ZrCdCu (space group P-6m2) by DFT (PBEsol) => unit-cell volume (3 atoms) 52.05 Å³, volume per atom 17.35 Å³
tetragonal BaSr3Ti4O12 (space group P4/mmm) by r2SCANh => unit cell volume (20 atoms) 240.6 Å³, volume per atom 12.03 Å³